{"compound": "TaNbAs2P2", "space_group": "Cm", "method": "PBEsol+DMFT", "Sommerfeld coefficient [mJ/(mol K²)]": 0.642}